Calculated properties

| formula | symmetry | case | theory | remark | result |
|---|---|---|---|---|---|
| Zn₂AlO₂N | Cmc2₁, orthorhombic | S substitutional on N | hybrid DFT (HSE06) | - | donor level (+/0) above E_v 3.26 eV; donor level (+/0) below E_c 0.05 eV |
| Zr₆FeSi₂ | P-62m, hexagonal | - | DFT (r2SCAN) | - | interband ε_2 at 3 eV 14; interband ε_2 at 5 eV 9.9 |
| Ba₂AsBr | R-3m, rhombohedral | - | r2SCAN+rVV10 shifted to the HSE06 gap | - | calculated excess of the optical onset over the energy gap 0.01 eV; photon energy at which the direct absorption coefficient reaches 10 μm⁻¹ 2.47 eV; direct absorption coefficient at 589 nm 7.1 per μm; η_max of an ideal 0.5 μm thick solar cell (direct transitions only) 26.8 % |
| rock-salt tantalum carbide | - | 600 K | DFT (r2SCAN) | - | phonon frequency below which 50% of the heat is carried 116 1/cm; phonon frequency below which 90% of the heat is carried 154 1/cm |
| ScNiCu | Pnma | (101) surface, no spin | DFT (r2SCAN) | - | electron work function 3.6 eV |
| TlZnRhF₆ | Imma, orthorhombic | - | r2SCAN shifted to the HSE06 gap | - | long-wavelength refractive index 1.70; optical dielectric constant 2.88; refractive index at 589 nm 1.73; long-wavelength birefringence 0.057; optical birefringence at 589 nm 0.078; Abbe number 30 |
| TaRuIrGa | I-4m2, tetragonal | - | DFT (r2SCAN) | - | volume-normalised absorption cross-section of a small spherical particle in water over 400–700 nm 6.5 μm²/μm³; volume-normalised absorption cross-section of a small spherical particle in water over 700–1350 nm 4.1 μm²/μm³ |
| BiMgIrO₆ | P-31c, trigonal | - | hybrid DFT (HSE06) | - | calculated VBM–CBM gap 0.9 eV |
| MgHf3Pd12 | P4/mmm | - | DFT (r2SCAN) | - | electronic density of states N(E_F) with SO coupling 0.30 per eV per atom |
| Ge₂SiO₆ | C2/c, monoclinic | Si-on-Ge antisite, growth conditions most conducive to defect formation | r2SCAN with HSE06 band edges | Its formation energy is below zero at every Fermi level, so either the crystal takes up this defect in bulk, or a competing phase that would limit it isn't listed | defect formation energy of the 0 charge state for E_F at the valence band edge -0.37 eV |
| LaCu₂Al₄Si | P4/nmm, tetragonal | - | DFT (r2SCAN) | - | bare conduction-electron plasma energy E_p 4.29 eV; minimum unscreened ħω_p over polarizations 2.68 eV; lowest plasmon frequency 14.64 eV; solar absorptance of an opaque sample 42 %; daylight transmittance of a 10 nm film 21 %; hyperbolic bandwidth 0.00 eV |
| ZrRuZn₁₁ | C2/m, monoclinic | - | DFT (r2SCAN) | - | V/N 15 Å³/atom |
| phosphorus (P) | P-3m1, trigonal | 300 K | r2SCAN+rVV10 | - | median phonon group velocity (heat-carrying modes, minimum-κ direction) 1.9 km s⁻¹; median lifetime of heat-carrying phonons along the direction of lowest thermal conductivity 67 ps |
| NiPd₆Zn₅ | Cmmm, orthorhombic | - | DFT (r2SCAN) | - | V/N 14 Å³/atom |
| Cu₂FeScO₄ | P-3m1, trigonal | - | r2SCAN+U | - | V/N 12 Å³/atom |
| Rb₂KNbO₄ | I-42m, tetragonal | - | DFT (r2SCAN) | without LO-TO splitting | highest Γ-point phonon frequency 810 1/cm |
| Sr2Pr3Nb3O14 | C2 | - | DFT (r2SCAN) | - | V/N 14 Å³/atom |
| Ca₂Bi₁₀O₁₇ | Cm, monoclinic | - | r2SCAN+rVV10 | - | ⟨V_Bader⟩(Ca) 12.4 Å³; ⟨V_Bader⟩(Bi) 22.2 Å³; ⟨V_Bader⟩(O) 15.5 Å³ |
| La₅Fe₂ | C2/c, monoclinic | - | DFT (r2SCAN) | - | La 5d PDOS at E_F (states/eV/La atom) 0.86; La 4f PDOS at E_F (states/eV/La atom) 0.097; Fe 3d PDOS at E_F (states/eV/Fe atom) 0.96 |
| phosphorus oxynitride (PON) | I2₁2₁2₁, orthorhombic | - | hybrid DFT (HSE06) | - | κ_L along the highest-κ_L direction (BTE, HSE06, 300 K) 52.98 W/(m·K) |
| Cu₅As₂ | Ibam, orthorhombic | - | DFT (r2SCAN) | - | L* value 76; CIE a* -3; b* -6; chroma C* 7 |
| IrGa3 | P42/mnm | holes | r2SCAN + spin-orbit coupling | The undoped crystal's own electrons and holes change the coefficient by 10 μV/K or more up to 10²⁰ per cm³ at 300 K, up to 10²⁰ at 600 K and up to 10²¹ at 900 K, and the second set's often at heavier doping and lower temperature too. Those values, of which some even have their sign reversed, hang on the gap, and on giving electrons and holes the same relaxation time. HSE06 gives these bands no gap | 300 K Seebeck coefficient when doped to 1e+18 carriers per cubic centimeter 33 μV/K; 300 K Seebeck coefficient when doped to 1e+19 carriers per cubic centimeter 89 μV/K; 300 K Seebeck coefficient when doped to 1e+20 carriers per cubic centimeter 213 μV/K; 300 K Seebeck coefficient when doped to 1e+21 carriers per cubic centimeter 87 μV/K |
| SnMo₅O₈ | P2₁/c, monoclinic | - | r2SCAN+U | - | formation energy relative to the convex hull 259 meV/atom; mass density 6.57 g/cm³; formation energy per atom including spin-orbit coupling -1.563 eV/atom |
| Sc₄P₂SbAsO₁₆ | Immm, orthorhombic | - | DFT-PBEsol | - | V/N 10 Å³/atom |
| Sc3AlO6 | R-3 | - | r2SCAN0 | - | calculated VBM–CBM gap 7.5 eV |
| KTiTaO₅ | Pnma, orthorhombic | - | DFT (r2SCAN) | - | formation energy relative to the convex hull 20 meV/atom; energy of cohesion 6.52 eV/atom; mass density 5.13 g/cm³; formation energy per atom including spin-orbit coupling -3.057 eV/atom |
| FeCo₃ | Imma, orthorhombic | - | DFT (r2SCAN) | - | magnetic moment per atom 2.1 Bohr magnetons per atom |
| tin(II) carbonate (SnCO₃) | Pnma, orthorhombic | - | DFT (r2SCAN) | - | hole effective mass along b 0.67 m₀; hole effective mass along the c axis 1.8 m₀; hole effective mass along the a axis 5.1 m₀ |
| SrTiPt | P4/nmm, tetragonal | - | DFT (r2SCAN) | - | interband ε_2 at 0.5 eV 23; interband ε_2 at 0.75 eV 16; interband ε_2 at 1 eV 7.7; interband ε_2 at 1.25 eV 9.9; interband ε_2 at 1.5 eV 18; interband ε_2 at 2 eV 14 |
| a-O-Ta (28.6 at.% Ta, balance O) | - | Fe substitutional on Ta | hybrid DFT (HSE06) | this method missed its lab check; a learned potential made the glass | standard deviation of the site distribution of vertical levels for the 0 to -1 transition, referenced to the valence band top 0.75 eV; standard deviation of the site distribution of vertical levels for the -1 to -2 transition, referenced to the valence band top 0.44 eV; standard deviation of the site distribution of vertical levels for the -2 to -1 transition, referenced to the valence band top 0.20 eV; standard deviation of the site distribution of vertical levels for the -3 to -2 transition, referenced to the valence band top 0.46 eV |
| amorphous Al80Y12Sc8 oxide | - | - | r2SCAN with HSE06's shift | a learned potential made the glass | calculated E_Tauc 5.927 eV; refractive index at 633 nm 1.763 |
| MgPSe₃/ZnPS₃ heterobilayer | - | - | HSE06 with r2SCAN's spin-orbit shift | - | calculated band gap of ZnPS₃ 3.43 eV; calculated band gap of MgPSe₃ 3.04 eV |